| crystal | symmetry | functional | magnetic moment [μB per atom] |
|---|---|---|---|
| GaSe | P63mc, no. 186 | PBE | 0.00 |
| LaTeF | P4/nmm | r2SCAN | 0.00 |